Computed values

Ca4Mg4Si3Ge (I4mm, #107) by r²SCAN0 => calculated smallest direct gap 1.256 eV
HfTiPdCu (P4mm) by DFT-PBEsol => lowest zone-center optical phonon frequency (negative if imaginary) 116.8 cm-1, phonon-limited in-plane resistivity ρ_ab at 300 K 17.77 μΩ-cm, 300 K lattice-scattering resistivity along c 19.41 μΩ-cm, λ_e-ph 0.293, conduction-electron mean free path at 300 K 7.560 nm